- tantalum niobium carbide (TaNbC₂) (space group P6̄m2): PET-OMat-S (machine-learned potential) lowest zone-center optical phonon frequency (negative if imaginary) 183.5 cm⁻¹
- B1 Mo1 Si1 W1 (space group P3m1): DFT (PBEsol) lowest zone-center optical phonon frequency (negative if imaginary) 171.3 cm⁻¹
- indium aluminum nitride (InAlN₂) (space group P3m1): DFT (PBEsol) lowest zone-center optical phonon frequency (negative if imaginary) 142.6 cm⁻¹, orientation-averaged phonon thermal conductivity at 300 K 87.80 W m⁻¹ K⁻¹, 300 K lattice thermal conductivity (LTC) transverse to the c axis 95.36 W m⁻¹ K⁻¹, lattice contribution to the c-axis thermal conductivity at 300 K 72.68 W m⁻¹ K⁻¹, direction-averaged lattice contribution to the thermal conductivity at 300 K with every element isotopically pure 88.71 W m⁻¹ K⁻¹
- GaAl2P3 (space group Imm2): DFT (PBEsol) lowest zone-center optical phonon frequency (negative if imaginary) 111.7 cm⁻¹, orientation-averaged phonon thermal conductivity at 300 K 38.85 W m⁻¹ K⁻¹, direction-averaged lattice contribution to the thermal conductivity at 300 K with every element isotopically pure 39.70 W m⁻¹ K⁻¹
- O4 Si1 Ti1 (space group I4̄m2), +2.4% uniaxial strain along [110]: DFT (PBEsol) lowest zone-center optical phonon frequency (negative if imaginary) 233.0 cm⁻¹, orientation-averaged phonon thermal conductivity at 300 K 20.38 W m⁻¹ K⁻¹, 300 K lattice thermal conductivity (LTC) transverse to the c axis 20.03 W m⁻¹ K⁻¹, lattice contribution to the c-axis thermal conductivity at 300 K 21.08 W m⁻¹ K⁻¹, direction-averaged lattice contribution to the thermal conductivity at 300 K with every element isotopically pure 20.50 W m⁻¹ K⁻¹
- Ti-Al-Cu compound TiAlCu₂ (space group P4mm): EAM (force field) lowest zone-center optical phonon frequency (negative if imaginary) 137.6 cm⁻¹
- hafnium vanadium nitride (Hf₂VN₃) (space group P3̄m1): DFT (PBEsol) (remark: doubtful) lowest zone-center optical phonon frequency (negative if imaginary) 112.3 cm⁻¹
- tantalum tungsten germanide (TaWGe₄) (space group P4/mmm): r2SCAN meta-GGA lowest zone-center optical phonon frequency (negative if imaginary) 121.1 cm⁻¹
- AlB2-type VB₂ (space group P6/mmm): PET-OMat-S (machine-learned potential) lowest zone-center optical phonon frequency (negative if imaginary) 457.9 cm⁻¹
- rhombohedral NaN₃, +1% uniaxial strain along [0001]: DFT (PBEsol) (remark: doubtful) lowest zone-center optical phonon frequency (negative if imaginary) 122.4 cm⁻¹
- hcp Cd (space group P63/mmc): DFT (PBEsol) lowest zone-center optical phonon frequency (negative if imaginary) 36.01 cm⁻¹
- Be (space group P6₃/mmc), at 5 GPa: DFT (PBEsol) lowest zone-center optical phonon frequency (negative if imaginary) 483.9 cm⁻¹, phonon resistivity ρph parallel to c at T = 300 K 3.782 μΩ-cm, λ 0.158, electronic MFP λe (T = 300 K) 69.79 nm [measured: Be (P63/mmc) at ambient pressure: electron–phonon coupling constant 0.24 (recommended thermodynamic lambda); Be (hcp, P63/mmc) at ambient pressure: resistivity 4.3 μΩ cm (along c, 293 K)]
- Cu2GaAlO4 (space group P2/m): SevenNet-l3i5+D3(BJ) (machine-learned potential) lowest zone-center optical phonon frequency (negative if imaginary) 20.86 cm⁻¹
- Al2 As2 In1 P1 (space group P3m1): DFT (PBEsol) lowest zone-center optical phonon frequency (negative if imaginary) 47.10 cm⁻¹, orientation-averaged phonon thermal conductivity at 300 K 17.28 W m⁻¹ K⁻¹, 300 K lattice thermal conductivity (LTC) transverse to the c axis 20.41 W m⁻¹ K⁻¹, lattice contribution to the c-axis thermal conductivity at 300 K 11.03 W m⁻¹ K⁻¹, direction-averaged lattice contribution to the thermal conductivity at 300 K with every element isotopically pure 17.30 W m⁻¹ K⁻¹
- wurtzite AlN (space group P63mc), +2% biaxial strain in the (0001) plane: DFT (PBEsol) lowest zone-center optical phonon frequency (negative if imaginary) 241.1 cm⁻¹, orientation-averaged phonon thermal conductivity at 300 K 253.0 W m⁻¹ K⁻¹, 300 K lattice thermal conductivity (LTC) transverse to the c axis 257.7 W m⁻¹ K⁻¹, lattice contribution to the c-axis thermal conductivity at 300 K 243.7 W m⁻¹ K⁻¹, direction-averaged lattice contribution to the thermal conductivity at 300 K with every element isotopically pure 253.3 W m⁻¹ K⁻¹ [measured: unstrained AlN (wurtzite, P63mc): thermal conductivity 180 W/(m K) (ceramic), thermal conductivity 2.85 W/(cm K) (300 K, highest measured value), thermal conductivity 2.5 W/(cm K) (single crystal, 300 K)]
- tantalum zirconium titanium nitride (TaZr₂TiN₄) (space group P4/mmm): PET-OMat-S (machine-learned potential) lowest zone-center optical phonon frequency (negative if imaginary) 88.95 cm⁻¹